First-principles data

| Crystal | Space group | Case | expt. | Method | Remark | Mean electron mass [m_e] |
|---|---|---|---|---|---|---|
| monoclinic C$_{9}$H$_{13}$N$_{3}$OSSn | P2$_{1}$, No. 4 | - | - | r2SCAN+rVV10 | - | 11.00 |
| monoclinic O$_{6}$Pm$_{2}$RhSc | P2$_{1}$/c, No. 14 | - | - | r2SCAN meta-GGA | - | 1.20 |
| orthorhombic CaCl$_{4}$LiNa | Imma, No. 74 | - | - | r2SCAN+rVV10 | - | 1.40 |
| Hf3Br2Cl4 | P3m1 | - | - | r2SCAN+D3(BJ) | - | 0.61 |
| monoclinic KNaScSe$_{4}$Y | P2/m, No. 10 | - | - | r2SCAN meta-GGA | doubtful | 0.72 |
| MgAg2SiTeSe3 | Cm | - | - | WC | - | 0.10 |
| orthorhombic As$_{4}$CdZn | F222, No. 22 | superlattice, 1/1 stacking | - | OFR2 | - | 0.10 |
| tetragonal CdPb$_{2}$SeTe$_{2}$ | I$\bar{4}$m2, No. 119 | - | - | LAK | doubtful | 0.47 |
| triclinic Cl$_{7}$FeTe | P1, No. 1 | under 8 GPa pressure | - | rev-vdW-DF2 | doubtful | 3.19 |
| α-H$_{2}$Mg | P4$_{2}$/mnm, No. 136 | - | - | r2SCAN meta-GGA | - | 0.51 |
| triclinic C$_{11}$H$_{10}$N$_{2}$ | P$\bar{1}$, No. 2 | - | - | r2SCAN+rVV10 | - | 4.90 |
| tetragonal C$_{4}$N$_{4}$NiZn | P4$_{2}$/mcm, No. 132 | - | - | AM05 | doubtful | 1.87 |
| monoclinic Ag$_{2}$CaF$_{8}$ | C2/c, No. 15 | - | - | r2SCAN meta-GGA | - | 7.80 |
| triclinic Ag$_{2}$Cl$_{8}$NbRb | P$\bar{1}$, No. 2 | - | - | r2SCAN+rVV10 | - | 1.50 |
| trigonal InLaO$_{6}$W | P$\bar{3}$1c, No. 163 | - | - | r2SCAN meta-GGA | - | 0.87 |
| LiAlI4 | I-4 | - | - | DFT-LDA | - | 0.75 |
| MgAl4As4Se | R3m | - | - | DFT-LDA | - | 0.34 |
| rhombohedral AsTe$_{2}$Tl | R3m, No. 160 | - | - | r2SCAN+rVV10 | - | 0.18 |
| orthorhombic AuC$_{2}$N$_{3}$ | Cmcm, No. 63 | - | - | rVV10 | - | 0.28 |
| orthorhombic As$_{2}$Cd | Pna2$_{1}$, No. 33 | - | As2Cd (I4122): electron mass = 0.2 m_e | r2SCAN meta-GGA | - | 0.18 |
| cubic Mg$_{3}$Se$_{4}$Zn | P$\bar{4}$3m, No. 215 | - | - | r2SCAN+rVV10 | - | 0.20 |
| thallium tetrachloroaluminate (TlAlCl₄) | Pnma | - | - | r2SCAN+rVV10 | - | 1.00 |
| C4H5N3O5 | P-1 | at 1 GPa | - | HISS | - | 3.73 |
| monoclinic Se$_{2}$Te | C2, No. 5 | free-standing 2D crystal, layer number N = 1 | - | r2SCAN+D3(BJ) | doubtful | 0.45 |
| tetragonal O$_{4}$SbV | I4$_{1}$md, No. 109 | - | - | r2SCAN meta-GGA | - | 0.38 |
| LiCe5S8 | I-4 | - | - | r2SCAN meta-GGA | - | 18.00 |
| trigonal GeInTe$_{3}$ | P$\bar{3}$1m, No. 162 | free-standing 2D crystal, 4-layer stack | - | HSE12 | doubtful | 0.44 |
| CaCd2Zn2Te5 | R3m | - | - | DFT (PBEsol) | - | 0.09 |
| Cu(BF4)F | P4/n | - | - | r2SCAN meta-GGA | - | 11.00 |
| BaBiSe2F | P4/nmm | - | - | r2SCAN+rVV10 | - | 0.18 |
| trigonal AlN$_{2}$Y | P3m1, No. 156 | - | - | MGGAC | - | 0.28 |
| monoclinic Ga$_{2}$MgO$_{6}$Te | C2/c, No. 15 | - | - | r2SCAN meta-GGA | - | 0.99 |